rhombohedral Hf2Zr3P2Te4 (R-3m) by r2SCAN+rVV10 => vertical distance between the top and bottom atoms of a layer 17.14 Å, lattice strain on going from bulk to free-standing monolayer 0.0 %, interlayer d-spacing of the bulk 20.50 Å, closest interlayer contact distance 4.01 Å